Calculated properties

Formula	Symmetry	Case	Method	Remark	Calculated band gap [eV]	measured
TiV2MoO6	R3	-	HSE06 hybrid DFT	doubtful	1.29	-
Ca2WN3	P-1	-	HSE06 hybrid DFT	-	1.76	-
GaBP2	P3m1	under uniaxial strain of +1% in the [1-100] direction	HSE06 hybrid DFT	-	1.04	-
2H-YCuO2	P6_3/mmc	(10-10) plane strained biaxially by +1.2%	evGW0@r²SCAN	-	3.92	unstrained YCuO2 (phase not stated): optical gap = 3.5 eV